Computed values

At the GGA-PBEsol level, CuIr [P4/mmm, tetragonal] shows a unit cell volume of 25.85 Å³ and a number of atoms in the cell of 2.

According to r²SCAN, GaAgAuY [Imm2, orthorhombic] has a cell volume V (Z = 2) of 156.4 Å³.

At the rev-vdW-DF2 level, YbGePCl [R3m, rhombohedral] shows a volume of the conventional unit cell (hexagonal axes, 12 atoms) of 286.4 Å³.

According to r²SCAN, Ti11Se4 [C2/m, monoclinic] has a unit-cell volume (90 atoms) of 1494 Å³.

According to GGA-PBEsol, Tl6Si5 [R-3c, rhombohedral] has a volume of the unit cell (hexagonal axes) of 1659 Å³ and a number of formula units Z of 6.

According to r²SCAN, Al5AgNi2Co2 [P2/m, monoclinic] has a cell volume V (10 atoms) of 123.8 Å³.

According to BLYP, AlScIn2O6 [R3, rhombohedral] has a cell volume V (hexagonal axes, 30 atoms) of 366.4 Å³ and a volume per atom of 12.21 Å³.

At the r²SCAN level, In2Sc3N5 [P4/nmm, tetragonal] shows a unit cell volume of 950.4 Å³ and a number of formula units Z of 8.

At the GGA-PBEsol level, CdMg3F8 [C2/m, monoclinic] shows a unit cell volume of 287.7 Å³ and a number of formula units Z of 2.

According to r²SCAN, MoHfP [P-62m, hexagonal] has a unit-cell volume of 140.5 Å³ and a number of formula units Z of 3.

At the r²SCAN+D3(BJ) level, InAlAsBi [R3m, rhombohedral] shows a unit cell volume (hexagonal axes) of 357.3 Å³ and a number of formula units Z of 3.

According to r²SCAN, scheelite-type HfGeO4 has a volume of the unit cell of 247.9 Å³ and a number of formula units Z of 4.

According to r²SCAN, cubic K2SiF6 [Fm-3m] has a cell volume V of 515.2 Å³, a number of atoms in the cell of 36 and a volume per atom of 14.31 Å³.

At the vdW-DF level, ZrSSe [P3m1, trigonal] shows a volume of the conventional unit cell (Z = 1) of 79.99 Å³ and a volume per atom of 26.66 Å³.

According to revPBE+D3, ZrPd [Cmcm] has a volume of the unit cell of 144.3 Å³, a number of atoms in the cell of 8 and a volume per atom of 18.04 Å³.

At the r²SCAN level, Hf10ZnCd [I4/mmm] shows a cell volume (24 atoms) of 516.7 Å³.

According to r²SCAN, Cu3ClI2 [Imm2, orthorhombic] has a unit cell volume (12 atoms) of 293.6 Å³.

According to r²SCAN, CrB-type AlZr [Cmcm, orthorhombic] has a cell volume (8 atoms) of 157.0 Å³.

At the WC level, LiRbTeI6 [P312, trigonal] shows a unit-cell volume of 404.7 Å³ and a number of formula units Z of 1.

According to r²SCAN+D3(BJ), rhombohedral Bi2Se3 [R-3m] has a unit cell volume (hexagonal axes, Z = 3) of 435.0 Å³.

According to r²SCAN+rVV10, TlCuHfTe3 [Cmmm] has a unit cell volume of 689.3 Å³ and a number of formula units Z of 4.

At the vdW-DF3-opt2 level, LaIn3 [Pm-3m] shows a unit cell volume (4 atoms) of 107.0 Å³.

At the BLYP level, euclase (BeAlSiO5H) shows a cell volume of 328.0 Å³, a number of atoms in the cell of 36 and a volume per atom of 9.110 Å³.

According to PBE+U, strontium hexaferrite (Fe12SrO19) has a unit-cell volume of 716.2 Å³ and a number of atoms in the cell of 64.

At the HSE level, HgCdBe6Te8 [F-43m, cubic] shows a cell volume V (64 atoms) of 1622 Å³ and a volume per atom of 25.35 Å³.

At the r²SCAN level, Li2CO3 [C2] shows a cell volume of 263.0 Å³, a number of formula units Z of 4 and a volume per atom of 10.96 Å³.

According to SevenNet-0 (machine-learned potential), YBi3O2S4 [Cm] has a unit cell volume (20 atoms) of 428.1 Å³.

According to HSE, Ti2Sn [P63/mmc] has a unit cell volume (6 atoms) of 107.5 Å³.

According to r²SCAN+D3(BJ), Cd2Zn2SSe3 [P3m1] has a volume of the conventional unit cell of 195.7 Å³ and a number of formula units Z of 1.

At the r²SCAN level, Co3Ni3Cu [P6/mmm] shows a conventional cell volume of 155.7 Å³ and a number of formula units Z of 2.

According to HSE, In3Co5 [Im-3m, cubic] (remark: doubtful) has a unit cell volume of 254.2 Å³ and a number of formula units Z of 2.

At the r²SCAN level, Ba5OS4 [I4, tetragonal] shows a conventional cell volume of 619.8 Å³, a number of formula units Z of 2 and a volume per atom of 30.99 Å³.